Computed values

At the PBEsol, harmonic level, rocksalt YS (element: Y, at: L) shows a 1D u$_{rms}$ (Y, 298 K, PBEsol) of 0.084 Å.